DFT results

Within LDA, orthorhombic SnPbCdSe$_{2}$Te (Imm2, no. 44) is found to have a cell volume of 318.4 Å³, a number of formula units Z of 2 and a volume per atom of 26.53 Å³.

Within revTPSS, ZnTe is found to have a unit cell volume (8 atoms) of 224.1 Å³.

Within PBEsol, orthorhombic ZrMg$_{14}$Li (Amm2, no. 38) is found to have a unit cell volume of 708.8 Å³ and a number of formula units Z of 2.

rock-salt ThC (Fm-3m) was studied in r²SCAN, where its cell volume (Z = 4) equals 154.5 Å³ and its volume per atom equals 19.31 Å³.

Within r²SCAN+rVV10, monoclinic LiH$_{4}$BO$_{4}$ (C2, no. 5) is found to have a unit cell volume (Z = 2) of 150.6 Å³.

gamma-Nb$_{4}$N$_{3}$ (I4/mmm, no. 139) was studied in PET-OMat-S (machine-learned potential), where its unit cell volume equals 170.9 Å³, its number of formula units Z equals 2 and its volume per atom equals 12.21 Å³.

half-Heusler AlLiSi was studied in AM05, where its unit cell volume equals 207.7 Å³ and its number of formula units Z equals 4.

orthorhombic Sn$_{2}$GeC$_{2}$ (Imm2, no. 44) was studied in r²SCAN (remark: doubtful: the cells may differ in a second way, such as a distortion that only some of them made, so their differences needn't come from the stated change), where its conventional cell volume equals 385.9 Å³ and its number of atoms in the cell equals 20.

tetragonal In$_{2}$AlYN$_{4}$ (P$\bar{4}$2m, no. 111) was studied in HSE06, where its unit-cell volume equals 116.9 Å³, its number of atoms in the cell equals 8 and its volume per atom equals 14.62 Å³.

Within r²SCAN+rVV10, TlI-type SnS is found to have a cell volume (8 atoms) of 191.2 Å³.

hexagonal YHS (P$\bar{6}$m2, no. 187) was studied in r²SCAN+D4, where its unit cell volume equals 45.06 Å³ and its number of atoms in the cell equals 3.

rhombohedral SnZnRh$_{4}$Sc$_{2}$ (R$\bar{3}$m, no. 166) was studied in r²SCAN+rVV10, where its unit cell volume (hexagonal axes, Z = 3) equals 369.0 Å³.